DFT results

A vacant magnesium site in orthorhombic Cu2MgSiSe4 in Pmn2_1, #31 (growth conditions most conducive to defect formation) was studied in r²SCAN with HSE06 band edges (remark: further charges may be stable), where its formation energy (charge -2, Fermi level at VBM) equals 2.53 eV.
Within r²SCAN+rVV10 with HSE06 band edges, Cl vacancy in K4Ru2OCl10 in I4/mmm (site 4e at 0 0 0.24, in equilibrium with the phases into which the crystal would decompose) (remark: further charges may be stable) is found to have a formation energy (charge +1, Fermi level at VBM) of -0.39 eV.
Within r²SCAN+rVV10 with HSE06 band edges, a substitutional manganese impurity at the antimony site in monoclinic YSbS3 in P2_1/m, #11 (growth conditions most conducive to defect formation) (remark: further charges may be stable) is found to have a formation energy (charge -3, Fermi level at VBM) of 4.13 eV and a formation energy (charge -4, Fermi level at VBM) of 6.01 eV.
A vacant sulfur site in monoclinic Cu2Al2TeS3 in C2, #5 (Wyckoff 4c, x = 0.25, y = 0.28, z = 0.74, in the chemical potential limit that most favors the defect) was studied in r²SCAN with HSE06 band edges (remark: further charges may be stable), where its formation energy (charge +2, Fermi level at VBM) equals 0.72 eV, its formation energy (charge 0, Fermi level at VBM) equals 2.03 eV, its formation energy (charge -1, Fermi level at VBM) equals 3.83 eV, its formation energy (charge -2, Fermi level at VBM) equals 6.24 eV and its formation energy (charge -3, Fermi level at VBM) equals 9.18 eV.
Within r²SCAN with HSE06 band edges, K on Ba's site in Ba2Zr7O16 in R-3 (in the growth that favours it most) (remark: further charges may be stable) is found to have a formation energy (charge -1, Fermi level at VBM) of 1.87 eV.
Within r²SCAN with HSE06 band edges, a substitutional fluorine impurity at the oxygen site in orthorhombic ZnSeO3 in Pnma, #62 (Wyckoff 8d, x = 0.19, y = 0.08, z = 0.37, optimal growth conditions for forming this defect) is found to have a formation energy (charge +1, Fermi level at VBM) of -0.85 eV, a formation energy (charge 0, Fermi level at VBM) of 1.69 eV and a formation energy (charge -1, Fermi level at VBM) of 4.98 eV.
Within r²SCAN with HSE06 band edges, a substitutional erbium impurity at the copper site in orthorhombic Cu2MgSiS4 in Pmn2_1, #31 (growth conditions most conducive to defect formation) is found to have a formation energy (charge +2, Fermi level at VBM) of 0.93 eV, a formation energy (charge +1, Fermi level at VBM) of 2.81 eV, a formation energy (charge 0, Fermi level at VBM) of 4.37 eV, a formation energy (charge -1, Fermi level at VBM) of 7.14 eV, a formation energy (charge -2, Fermi level at VBM) of 9.56 eV and a formation energy (charge -3, Fermi level at VBM) of 13.22 eV.
Within r²SCAN with HSE06 band edges, a substitutional cobalt impurity at the tin site in cubic Mg6SnO8 in Fm-3m, #225 (growth conditions most conducive to defect formation) (remark: The perfect crystal gains by a distortion that a defect or a carrier set off in another calculation, so it is probably unstable at 0 K, and these numbers are for the undistorted form; Its formation energy is below zero at every Fermi level, so either the crystal takes up this defect in bulk, or a competing phase that would limit it isn't listed) is found to have a formation energy (charge +1, Fermi level at VBM) of -1.53 eV, a formation energy (charge 0, Fermi level at VBM) of -0.57 eV, a formation energy (charge -1, Fermi level at VBM) of 2.00 eV and a formation energy (charge -2, Fermi level at VBM) of 7.26 eV.